DFT results

At the r²SCAN level, tetragonal La5PdZn4 in P4/mmm shows a plasma frequency ω_p of 3.66 eV, an RMS Fermi velocity of 3.98 ×10⁵ m/s, a λ × ρ_0 of 16.5 ×10⁻¹⁶ Ω m², a minimum plasma energy ħω_p of 3.02 eV, a highest plasma frequency ω_p in any direction of 3.94 eV and a product of resistivity and electron mean free path along the most favourable axis of 14.3 ×10⁻¹⁶ Ω m².

At the r²SCAN level, tetragonal Ti4Nb2In2C in I4/mmm shows a plasma frequency ω_p of 2.78 eV, an RMS Fermi velocity of 2.82 ×10⁵ m/s, a λ × ρ_0 of 18.9 ×10⁻¹⁶ Ω m², a minimum plasma energy ħω_p of 2.33 eV, a highest plasma frequency ω_p in any direction of 2.98 eV and a product of resistivity and electron mean free path along the most favourable axis of 16.7 ×10⁻¹⁶ Ω m².

According to r²SCAN, trigonal Y2Rh12P7 in P-3 has a plasma frequency ω_p of 2.31 eV, an RMS Fermi velocity of 2.22 ×10⁵ m/s, a λ × ρ_0 of 23.6 ×10⁻¹⁶ Ω m², a minimum plasma energy ħω_p of 1.90 eV, a highest plasma frequency ω_p in any direction of 2.97 eV and a product of resistivity and electron mean free path along the most favourable axis of 14.6 ×10⁻¹⁶ Ω m².

According to r²SCAN, monoclinic Cu3Ga4 in C2/m has a plasma frequency ω_p of 7.43 eV, an RMS Fermi velocity of 9.73 ×10⁵ m/s, a λ × ρ_0 of 9.34 ×10⁻¹⁶ Ω m², a minimum plasma energy ħω_p of 6.30 eV, a highest plasma frequency ω_p in any direction of 8.06 eV and a product of resistivity and electron mean free path along the most favourable axis of 8.28 ×10⁻¹⁶ Ω m².

According to r²SCAN, orthorhombic Ca3Au9Si2 in Pnnm has a plasma frequency ω_p of 3.60 eV, an RMS Fermi velocity of 5.43 ×10⁵ m/s, a λ × ρ_0 of 22.1 ×10⁻¹⁶ Ω m², a minimum plasma energy ħω_p of 3.17 eV, a highest plasma frequency ω_p in any direction of 4.13 eV and a product of resistivity and electron mean free path along the most favourable axis of 17.3 ×10⁻¹⁶ Ω m².

At the r²SCAN level, cubic W3Mo5 in Im-3m shows a plasma frequency ω_p of 7.52 eV, an RMS Fermi velocity of 8.17 ×10⁵ m/s and a λ × ρ_0 of 7.44 ×10⁻¹⁶ Ω m².

At the r²SCAN level, monoclinic La4Cu2In5 in P2/m shows a plasma frequency ω_p of 3.23 eV, an RMS Fermi velocity of 3.66 ×10⁵ m/s, a λ × ρ_0 of 18.8 ×10⁻¹⁶ Ω m², a minimum plasma energy ħω_p of 2.40 eV, a highest plasma frequency ω_p in any direction of 4.16 eV and a product of resistivity and electron mean free path along the most favourable axis of 12.0 ×10⁻¹⁶ Ω m².

According to r²SCAN, tetragonal Ba8Pd5Pt in I-4 has a plasma frequency ω_p of 1.84 eV, an RMS Fermi velocity of 3.44 ×10⁵ m/s, a λ × ρ_0 of 54.8 ×10⁻¹⁶ Ω m², a minimum plasma energy ħω_p of 1.84 eV, a highest plasma frequency ω_p in any direction of 1.85 eV and a product of resistivity and electron mean free path along the most favourable axis of 53.9 ×10⁻¹⁶ Ω m².

At the r²SCAN level, orthorhombic Ni3Pt4In in Pmma shows a plasma frequency ω_p of 4.31 eV, an RMS Fermi velocity of 4.01 ×10⁵ m/s, a λ × ρ_0 of 14.2 ×10⁻¹⁶ Ω m², a minimum plasma energy ħω_p of 4.19 eV, a highest plasma frequency ω_p in any direction of 4.51 eV and a product of resistivity and electron mean free path along the most favourable axis of 12.9 ×10⁻¹⁶ Ω m².

At the r²SCAN level, tetragonal MgAg4Ga in P4/mmm shows a plasma frequency ω_p of 7.64 eV, an RMS Fermi velocity of 12.2 ×10⁵ m/s, a λ × ρ_0 of 10.8 ×10⁻¹⁶ Ω m², a minimum plasma energy ħω_p of 7.58 eV, a highest plasma frequency ω_p in any direction of 7.75 eV and a product of resistivity and electron mean free path along the most favourable axis of 10.5 ×10⁻¹⁶ Ω m².

According to r²SCAN, hexagonal BaY2Si6 in P6/mmm has a plasma frequency ω_p of 5.20 eV, an RMS Fermi velocity of 6.61 ×10⁵ m/s, a λ × ρ_0 of 12.8 ×10⁻¹⁶ Ω m², a minimum plasma energy ħω_p of 3.82 eV, a highest plasma frequency ω_p in any direction of 5.76 eV and a product of resistivity and electron mean free path along the most favourable axis of 10.8 ×10⁻¹⁶ Ω m².

At the r²SCAN level, Ba3Zn10In in Immm shows a plasma frequency ω_p of 3.42 eV, an RMS Fermi velocity of 5.07 ×10⁵ m/s, a λ × ρ_0 of 23.3 ×10⁻¹⁶ Ω m², a minimum plasma energy ħω_p of 2.90 eV, a highest plasma frequency ω_p in any direction of 3.76 eV and a product of resistivity and electron mean free path along the most favourable axis of 19.4 ×10⁻¹⁶ Ω m².